DFT results

Q: What does PET-MAD-S 1.6 (machine-learned potential) give for CsH2N (P21/m)?
A: The cell volume V is 140.5 Å³ and the number of atoms in the cell is 8.

Q: What does MS-PBEl give for NbIrCo (P63/mmc)?
A: The volume of the unit cell is 82.05 Å³ and the number of formula units Z is 2.

Q: What does OFR2 give for Ti (Fddd)?
A: The volume of the unit cell (8 atoms) is 135.5 Å³ and the volume per atom is 16.94 Å³.

Q: What does MACE-MPA-0 (machine-learned potential) give for iron (Fe) (Fm-3m)?
A: The cell volume V is 41.18 Å³ and the number of atoms in the cell is 4.

Q: What does DFT-r2SCAN give for InZr2SiN5 (Pnma)?
A: The unit cell volume (Z = 4) is 448.6 Å³ and the volume per atom is 12.46 Å³.

Q: What does SevenNet-0 (machine-learned potential) give for Sb3GaS4Te2 (Cm)?
A: The unit cell volume is 656.4 Å³ and the number of atoms in the cell is 20.

Q: What does DFT-r2SCAN give for Mn2ZnN (Cmcm)?
A: The conventional cell volume (16 atoms) is 187.8 Å³.

Task: estimate the PET-OMat-S (machine-learned potential) result for Sc4AgGa2In (R-3m).
Answer: conventional cell volume (hexagonal axes, 24 atoms) 488.1 Å³ and volume per atom 20.34 Å³

Task: estimate the DFT-r2SCAN result for PrLuO3 (Pnma).
Answer: unit cell volume 288.6 Å³, number of formula units Z 4 and volume per atom 14.43 Å³

Task: estimate the SCAN result for B2 lead selenide.
Answer: cell volume V 52.53 Å³ and number of formula units Z 1

Q: What does optB88-vdW give for gold(I) iodide (AuI) (C2/m)?
A: The unit cell volume is 290.0 Å³ and the number of atoms in the cell is 8.

Task: estimate the DFT-r2SCAN result for TiTaGe2Si2 (F222).
Answer: unit cell volume 360.6 Å³ and number of formula units Z 4